First-principles data

V2WO8 (#8), N(O) defect, site 2a at 0.9 0 0.11, in the growth that favours it most by r²SCAN with HSE06 band edges -> formation energy with Fermi level in mid gap 4.09 eV
Pb2(BO3)Br (#150), V(Br) defect, in the growth that favours it most by r²SCAN with HSE06 band edges -> formation energy with Fermi level in mid gap 0.18 eV
luzonite-type In0.75Ga0.25As (#215), Mg(In) defect, in the growth that favours it most by r²SCAN+rVV10 with HSE06 band edges -> formation energy with Fermi level in mid gap 0.56 eV
cobalt sulfarsenide (CoAsS) (#31), F(S) defect, in the growth that favours it most by r²SCAN with HSE06 band edges (remark: further charges may be stable) -> formation energy with Fermi level in mid gap 2.04 eV
Mg2OSe (#59), Li(Mg) defect, site 2a at 0.25 0.25 0.17, in the growth that favours it most by r²SCAN with HSE06 band edges -> formation energy with Fermi level in mid gap -0.45 eV
CdSe (P63mc), interstitial H, in the growth that favours it most by r²SCAN+rVV10 with HSE06 band edges (remark: further charges may be stable) -> formation energy with Fermi level in mid gap 1.40 eV
ordered Hg0.125Cd0.875Te (#216), V(Hg) defect, in the growth that favours it most by r²SCAN+rVV10 with HSE06 band edges (remark: further charges may be stable) -> formation energy with Fermi level in mid gap 1.17 eV
SrSc2(SeO3)4 (P-1), La on Sr's site, in the growth that favours it most by r²SCAN with HSE06 band edges -> formation energy with Fermi level in mid gap 1.00 eV